We ran WC on the (010) surface of monoclinic lanthanum yttrium oxide (LaYO3) [P2_1/m] (5.6 Å film) and found that its calculated VBM–CBM gap is 3.04 eV.
We ran r2SCAN on Mn2CrO6 [C2/m] and found that its ΔEf is -2.04 eV atom⁻¹.
When cubic F6 Mo1 Sc1 [Fm-3m] is calculated with r2SCAN, the magnetic moment is 0.00 μ_B/atom.
When chalcopyrite zinc tin phosphide is calculated with r2SCAN, the D_calc is 4.52 g/cc, the decomposition energy (negative if stable) is -27 meV/atom and the cohesive energy is 3.15 eV atom⁻¹. Experimentally, it has a density of 4.52 g/cm³ (chalcopyrite, 298 K, X-ray).
We ran PBE on NaBiS2 [Fdd2] and found that its cell parameter a is 8.132 Å, its lattice constant b is 11.79 Å, its cell length c is 8.163 Å, its D_calc is 5.024 g/cc, its ⟨dNN⟩ is 2.721 Å and its separation of the closest pair of atoms is 2.670 Å.
We ran PBEsol on cubic C1 Pb1 Sc3 [Pm-3m] (remark: without LO-TO splitting) and found that its highest-frequency Γ mode without LO–TO splitting is 503 cm-1.
We ran optB86b-vdW on orthorhombic Bi1 F5 Hg2 [Amm2] and found that its cell volume per atom is 17.1 Å³ per atom.
We ran HSE06 on cubic O3 Rb1 Te1 [Fm-3m] and found that its calculated minimum vertical gap between the valence and conduction bands is 2.12 eV and its D_calc is 6.22 g/cc.
When monoclinic Sb1 Se1 Te1 Tl1 [P2_1/m] is calculated with r²SCAN+rVV10, the D_calc is 7.19 g/cc, the decomposition energy (negative if stable) is 18 meV/atom and the cohesive energy is 2.89 eV atom⁻¹.
When half-Heusler MnNiSb (transition: Curie) is calculated with PBE linear response, the θCW (linear response) is 1222 K. Experiment gives it a Curie-Weiss temperature of 910 K.
We ran PBE+D3 on zinc-blende InP [F-43m] and found that its conduction-band effective mass is 0.05 m_0. When it is measured, the electron mass is 0.077 m_e (zincblende, 300 K).
When SrMg2Al2N4 [P4/m] is calculated with r2SCAN, the magnetic moment is 0.00 μ_B/atom.
When tetragonal Ba1 F5 I1 Pb2 [P4/nmm] is calculated with r2SCAN, the D_calc is 7.02 g/cc, the decomposition energy (negative if stable) is -36 meV/atom and the cohesive energy is 4.32 eV atom⁻¹.
We ran PBEsol on tetragonal Ir1 Nb1 [P4/mmm] and found that its B0 is 284 GPa. Experiment gives it a bulk modulus of 301 GPa (CuAu type).
We ran r²SCAN+rVV10 on orthorhombic aluminum oxybromide (AlOBr) [Pca2_1] and found that its highest Γ-point phonon frequency without LO–TO splitting is 758 cm-1, its position of the strongest Raman peak between 120 and 400 cm⁻¹ is 168 cm-1, its differential Raman cross-section per unit volume of the most intense peak between 120 and 400 cm⁻¹ is 146.1 10⁻⁹ per cm and steradian, its combined scattering efficiency of all Raman peaks from 120 to 400 cm⁻¹ (longitudinal optical phonons omitted) is 173.9 10⁻⁹ per cm and steradian and its peak area of the strongest Raman mode in the 120–400 cm⁻¹ region normalized to the area of the entire spectrum is 55 %.
We ran PBE on rhombohedral magnesium bismuthide (Mg3Bi2) [R32] and found that its ΔEf is -0.17 eV atom⁻¹. When Mg3Bi2 (La2O3 type (D5_2), P-3m1) is measured, the formation enthalpy is -155 kJ/mol (298 K).